First-principles data

Task: estimate the r2SCAN result for the Sr-Au-Bi compound SrAu10Bi (Pmmm).
Answer: closest Au–Au contact distance 2.78 Å, shortest Au–Bi bond length 3.17 Å and shortest Sr–Au bond length 3.30 Å

Q: What does HSE06 give for a substitutional Ga impurity at the Si site in non-crystalline Hf2Si2N2O5 (remark: this method missed its lab check in oxides; a learned potential made the glass; only 3 of 6 sites gave a value)?
A: The σ of the vertical level E − E_V over sites, q = 0 → -1 is 0.37 eV and the σ of the vertical level E − E_V over sites, q = -3 → -2 is 0.13 eV.

Q: What does PBEsol give for Al3As5B2 (Imm2)?
A: The lowest zone-center optical phonon frequency (negative if imaginary) is 71.72 1/cm.

Task: estimate the r2SCAN+U result for NiO4Sb (I41md).
Answer: 3d-projected local density of states at the Fermi level per eV per nickel atom 0.051, 5s-projected local density of states at the Fermi level per eV per antimony atom 0.00, 5p-projected local density of states at the Fermi level per eV per antimony atom 0.003 and 2p-projected local density of states at the Fermi level per eV per oxygen atom 0.032

Task: estimate the r2SCAN result for Ti4Ir5Ga (P4/mmm).
Answer: 3d orbital population per Ti atom (occupied states) 2.8, occupied Ti 3d band centre relative to E_F -2.88 eV, 5d orbital population per Ir atom (occupied states) 8.0, occupied Ir 5d band centre relative to E_F -3.56 eV, 4s orbital population per Ga atom (occupied states) 1.0 and occupied Ga 4s band centre relative to E_F -8.27 eV

Task: estimate the r2SCAN result for NiIr2Se4 (C2/m).
Answer: net spin moment 0.0 Bohr magnetons per atom

Q: What does SevenNet-l3i5 (machine-learned potential) give for the Zr-Ru-Au-Zn compound ZrRuAuZn (Pmmm)?
A: The lowest zone-center optical phonon frequency (negative if imaginary) is 66.00 1/cm.

Task: estimate the HSE12s result for IrCuAl2 (P63mc).
Answer: computed electronic band gap 0.0 eV